Simulation summary

RhSiSb [P2₁] by r2SCAN+rVV10 -> volume of the unit cell 580.2 Å³, number of atoms in the cell 30
antiperovskite Sc₃InN by HSE06 -> unit cell volume 88.06 Å³, number of atoms in the cell 5, volume per atom 17.61 Å³
Sn₃Ge₅ [P4̄3m] by LDA -> unit cell volume 207.0 Å³, number of formula units Z 1
TiSTe [P-6m2] by rVV10 -> cell volume 140.6 Å³, number of atoms in the cell 6, volume per atom 23.44 Å³
CsCdI₃ (cesium cadmium triiodide) [Pm3̄m] by r2SCAN -> unit-cell volume 214.4 Å³, number of formula units Z 1
ordered Sn₀.₂₅Si₀.₇₅ [P3m1] by PBE -> unit cell volume (4 atoms) 96.13 Å³
Ti₂RuCu [P4mm] by PET-OMAD-S (machine-learned potential) -> volume of the conventional unit cell (4 atoms) 56.18 Å³
La₃BiO₇ [Cmcm] by r2SCAN -> unit cell volume 691.2 Å³, number of atoms in the cell 44, volume per atom 15.71 Å³
Ba₂LuH₃O₂ [Cccm] by r2SCAN -> volume of the unit cell 529.9 Å³, number of formula units Z 4
TaMo3Ru10Co2 [I4/mmm] by PBEsol -> conventional cell volume (32 atoms) 432.5 Å³
half-Heusler LuNiBi by r2SCAN -> cell volume 256.3 Å³, number of formula units Z 4
ZrHf3O8 [C222] by MACE-MPA-0 (machine-learned potential) -> cell volume V 346.6 Å³, number of formula units Z 2